Computed values

Hf3VP4 (P3m1) / PBEsol / magnetic moment 0.02 μB/atom
Hf3TaSi4As4 (P4mm) / r2SCAN / magnetic moment 0.00 μB/atom
VNiPd (Pmmn) / r2SCAN / magnetic moment 0.00 μB/atom
ordered Ba0.5Ca0.5Mn2As2 (Pm), +2% (001) biaxial strain / WC / magnetic moment 0.02 μB/atom